First-principles data

orthorhombic dysprosium molybdenum boride DyMoB$_{4}$ [Pbam, no. 55], at a temperature of 300 K | r2SCAN meta-GGA | lattice thermal conductivity κ$_{L}$ of an individual 100 nm crystallite along the a axis: 10 W/mK | κ$_{L}$ along b in a single 100 nm grain: 8.6 W/mK | intragranular κ$_{lat}$ along the c axis (grain size 100 nm): 11 W/mK
hexagonal calcium aluminum oxide CaAl$_{12}$O$_{19}$ [P6$_{3}$mc, no. 186], at a temperature of 600 K | r2SCAN meta-GGA | lattice thermal conductivity κ$_{L}$ of an individual 100 nm crystallite along the a axis: 3.0 W/mK | κ$_{L}$ along b in a single 100 nm grain: 3.0 W/mK | intragranular κ$_{lat}$ along the c axis (grain size 100 nm): 2.1 W/mK
rhombohedral MnNi$_{2}$GeO$_{6}$ [R3, no. 146], at a temperature of 600 K | r²SCAN+U | lattice thermal conductivity κ$_{L}$ of an individual 100 nm crystallite along the a axis: 5.5 W/mK | κ$_{L}$ along b in a single 100 nm grain: 5.5 W/mK | intragranular κ$_{lat}$ along the c axis (grain size 100 nm): 5.3 W/mK
hexagonal lithium arsenide Li$_{3}$As [P6$_{3}$/mmc, no. 194], at a temperature of 300 K | r2SCAN meta-GGA | lattice thermal conductivity κ$_{L}$ of an individual 100 nm crystallite along the a axis: 2.8 W/mK | κ$_{L}$ along b in a single 100 nm grain: 2.8 W/mK | intragranular κ$_{lat}$ along the c axis (grain size 100 nm): 2.6 W/mK
monoclinic CaMgTe$_{2}$O$_{6}$ [C2/c, no. 15], at a temperature of 300 K | r2SCAN meta-GGA | lattice thermal conductivity κ$_{L}$ of an individual 100 nm crystallite along the a axis: 1.4 W/mK | κ$_{L}$ along b in a single 100 nm grain: 0.88 W/mK | intragranular κ$_{lat}$ along the c axis (grain size 100 nm): 1.3 W/mK
MgZrPd2Bi2 [I-42d], at 600 K | r2SCAN meta-GGA (remark: metallic, and in good metals electrons carry most of the heat; the lattice part leaves out scattering by electrons, so may be too high) | lattice thermal conductivity κ$_{L}$ of an individual 100 nm crystallite along the a axis: 1.6 W/mK | κ$_{L}$ along b in a single 100 nm grain: 1.6 W/mK | intragranular κ$_{lat}$ along the c axis (grain size 100 nm): 1.6 W/mK
orthorhombic calcium zinc oxide CaZnO$_{2}$ [Pnma, no. 62], at a temperature of 300 K | r2SCAN meta-GGA | lattice thermal conductivity κ$_{L}$ of an individual 100 nm crystallite along the a axis: 2.3 W/mK | κ$_{L}$ along b in a single 100 nm grain: 4.7 W/mK | intragranular κ$_{lat}$ along the c axis (grain size 100 nm): 2.4 W/mK
monoclinic SnCdAsP [Cc, no. 9], at a temperature of 600 K | r²SCAN+rVV10 | lattice thermal conductivity κ$_{L}$ of an individual 100 nm crystallite along the a axis: 2.1 W/mK | κ$_{L}$ along b in a single 100 nm grain: 2.1 W/mK | intragranular κ$_{lat}$ along the c axis (grain size 100 nm): 2.1 W/mK
ilmenite-type ZnSiO$_{3}$ [R$\bar{3}$, no. 148], at a temperature of 600 K | r2SCAN meta-GGA | lattice thermal conductivity κ$_{L}$ of an individual 100 nm crystallite along the a axis: 6.0 W/mK | κ$_{L}$ along b in a single 100 nm grain: 6.0 W/mK | intragranular κ$_{lat}$ along the c axis (grain size 100 nm): 3.2 W/mK
grumiplucite (HgBi$_{2}$S$_{4}$) [C2/m, no. 12], at a temperature of 300 K | r²SCAN+rVV10 | lattice thermal conductivity κ$_{L}$ of an individual 100 nm crystallite along the a axis: 0.75 W/mK | κ$_{L}$ along b in a single 100 nm grain: 2.0 W/mK | intragranular κ$_{lat}$ along the c axis (grain size 100 nm): 0.87 W/mK
hexagonal Re$_{3}$Ba$_{5}$O$_{15}$Cl [P6$_{3}$cm, no. 185], at a temperature of 300 K | r2SCAN meta-GGA | lattice thermal conductivity κ$_{L}$ of an individual 100 nm crystallite along the a axis: 0.63 W/mK | κ$_{L}$ along b in a single 100 nm grain: 0.63 W/mK | intragranular κ$_{lat}$ along the c axis (grain size 100 nm): 0.82 W/mK
Rb2Gd4Cu4S9 [C2/m], at 300 K | r2SCAN meta-GGA | lattice thermal conductivity κ$_{L}$ of an individual 100 nm crystallite along the a axis: 0.70 W/mK | κ$_{L}$ along b in a single 100 nm grain: 1.1 W/mK | intragranular κ$_{lat}$ along the c axis (grain size 100 nm): 0.68 W/mK
Al2Se2S [C2/m], at 300 K | r²SCAN+rVV10 | lattice thermal conductivity κ$_{L}$ of an individual 100 nm crystallite along the a axis: 0.59 W/mK | κ$_{L}$ along b in a single 100 nm grain: 5.6 W/mK | intragranular κ$_{lat}$ along the c axis (grain size 100 nm): 3.6 W/mK
monoclinic manganese scandium sulfide MnSc$_{2}$S$_{4}$ [C2/m, no. 12], at a temperature of 600 K | r2SCAN meta-GGA | lattice thermal conductivity κ$_{L}$ of an individual 100 nm crystallite along the a axis: 1.1 W/mK | κ$_{L}$ along b in a single 100 nm grain: 2.1 W/mK | intragranular κ$_{lat}$ along the c axis (grain size 100 nm): 1.5 W/mK
triclinic lutetium vanadium oxide LuV$_{2}$O$_{6}$ [P$\bar{1}$, no. 2], at a temperature of 300 K | r²SCAN+U | lattice thermal conductivity κ$_{L}$ of an individual 100 nm crystallite along the a axis: 2.8 W/mK | κ$_{L}$ along b in a single 100 nm grain: 2.8 W/mK | intragranular κ$_{lat}$ along the c axis (grain size 100 nm): 3.9 W/mK
monoclinic GaSi$_{3}$C$_{3}$N [Pm, no. 6], at a temperature of 300 K | r2SCAN meta-GGA | lattice thermal conductivity κ$_{L}$ of an individual 100 nm crystallite along the a axis: 29 W/mK | κ$_{L}$ along b in a single 100 nm grain: 58 W/mK | intragranular κ$_{lat}$ along the c axis (grain size 100 nm): 30 W/mK
monoclinic niobium vanadium oxide NbV$_{3}$O$_{8}$ [Cm, no. 8], at a temperature of 300 K | r²SCAN+U | lattice thermal conductivity κ$_{L}$ of an individual 100 nm crystallite along the a axis: 3.6 W/mK | κ$_{L}$ along b in a single 100 nm grain: 6.0 W/mK | intragranular κ$_{lat}$ along the c axis (grain size 100 nm): 3.4 W/mK
cation-ordered orthorhombic TiZnN$_{2}$, at a temperature of 300 K | r2SCAN meta-GGA | lattice thermal conductivity κ$_{L}$ of an individual 100 nm crystallite along the a axis: 9.1 W/mK | κ$_{L}$ along b in a single 100 nm grain: 8.9 W/mK | intragranular κ$_{lat}$ along the c axis (grain size 100 nm): 10 W/mK
hexagonal intermetallic CaAgBi [P6$_{3}$mc, no. 186], at a temperature of 300 K | r²SCAN+rVV10 | lattice thermal conductivity κ$_{L}$ of an individual 100 nm crystallite along the a axis: 1.2 W/mK | κ$_{L}$ along b in a single 100 nm grain: 1.2 W/mK | intragranular κ$_{lat}$ along the c axis (grain size 100 nm): 1.6 W/mK
MnGeO3 [C2/c], at 300 K | r²SCAN+U | lattice thermal conductivity κ$_{L}$ of an individual 100 nm crystallite along the a axis: 3.5 W/mK | κ$_{L}$ along b in a single 100 nm grain: 2.9 W/mK | intragranular κ$_{lat}$ along the c axis (grain size 100 nm): 4.7 W/mK
monoclinic calcium gallium ruthenium oxide Ca$_{2}$GaRuO$_{6}$ [P2$_{1}$/c, no. 14], at a temperature of 300 K | r2SCAN meta-GGA | lattice thermal conductivity κ$_{L}$ of an individual 100 nm crystallite along the a axis: 4.8 W/mK | κ$_{L}$ along b in a single 100 nm grain: 4.8 W/mK | intragranular κ$_{lat}$ along the c axis (grain size 100 nm): 5.2 W/mK
triclinic W$_{2}$Mn$_{2}$LaSr$_{3}$O$_{12}$ [P1, no. 1], at a temperature of 600 K | r²SCAN+U | lattice thermal conductivity κ$_{L}$ of an individual 100 nm crystallite along the a axis: 1.5 W/mK | κ$_{L}$ along b in a single 100 nm grain: 1.4 W/mK | intragranular κ$_{lat}$ along the c axis (grain size 100 nm): 1.6 W/mK
monoclinic strontium magnesium titanium nitride SrMg$_{3}$TiN$_{4}$ [Cm, no. 8], at a temperature of 300 K | r2SCAN meta-GGA | lattice thermal conductivity κ$_{L}$ of an individual 100 nm crystallite along the a axis: 4.5 W/mK | κ$_{L}$ along b in a single 100 nm grain: 9.2 W/mK | intragranular κ$_{lat}$ along the c axis (grain size 100 nm): 4.2 W/mK
CaYCuTeS2 [Cmcm], at 300 K | r2SCAN meta-GGA | lattice thermal conductivity κ$_{L}$ of an individual 100 nm crystallite along the a axis: 3.0 W/mK | κ$_{L}$ along b in a single 100 nm grain: 1.1 W/mK | intragranular κ$_{lat}$ along the c axis (grain size 100 nm): 2.5 W/mK